First-principles data

Si2CGe (P3m1) / GGA-PBE / cell volume V (16 atoms): 246.4 Å³ / volume per atom: 15.40 Å³
NaGaS2 (I-42d) / r2SCAN meta-GGA / cell volume: 364.0 Å³ / number of formula units Z: 4
Mg2ScNbO6 (C2/m) / MACE-MPA-0 (machine-learned potential) / volume of the unit cell (20 atoms): 232.1 Å³
Ag2P2O7 (C2/m) / HISS / volume of the unit cell: 279.2 Å³ / number of atoms in the cell: 22